DFT results

r2SCAN meta-GGA predicts that CaTi2O5 [Cmcm] has an elastic constant (C44) of 101 GPa, an elastic constant (C55) of 47.2 GPa and an elastic constant (C66) of 32.6 GPa.